Simulation summary

Rb2Mg5As4 in Cmcm, As vacancy, site 8f at 0 0.27 0.1, in the growth that favours it most
functional: r2SCAN+rVV10 with HSE06 band edges
defect formation energy at the valence band maximum (q = +3): 0.00 eV
defect formation energy at the valence band maximum (q = +2): -0.09 eV
defect formation energy at the valence band maximum (q = +1): 0.32 eV
defect formation energy at the valence band maximum (q = 0): 2.07 eV
defect formation energy at the valence band maximum (q = -1): 4.39 eV
defect formation energy at the valence band maximum (q = -2): 7.01 eV

tetragonal Mo$_2$RhAl in No. 123
functional: DFT (r2SCAN)
E$_{form}$: -0.27 eV per atom

trigonal ZrTiSe$_2$Te$_2$ in No. 156, -1% uniaxial strain along [11-20]
functional: r2SCAN+D3(BJ)
mean transverse strain ε$_{trans}$: 0.232 %

tetragonal Y$_2$Rh$_4$ZnGe$_3$ in No. 115
functional: DFT (r2SCAN)
minimum rhodium–germanium bond distance d$_{min}$: 2.40 Å
minimum rhodium–zinc bond distance d$_{min}$: 2.48 Å
minimum yttrium–rhodium bond distance d$_{min}$: 3.15 Å